First-principles data

compound  space group  method  remark  ΔH_mix relative to Pb2GeTe3 (Immm) and Pb2GeSe3 (Immm) [meV atom⁻¹]
monoclinic Pb2GeTe2Se  C2/c  hybrid DFT (HSE06)  doubtful: it includes the strain energy of another functional's geometry  5.446